Simulation summary

Within r²SCAN, Ti4N3 (Cmmm) is found to have an energy above the ground-state hull of 14 meV/atom, an energy of cohesion of 6.48 eV per atom, an electronic density of states at the Fermi level N(EF) of 0.52 per eV per atom, an unrenormalized Sommerfeld coefficient γ0 of 8.61 mJ/(mol K²) and a ρ_calc of 5.17 g cm⁻³.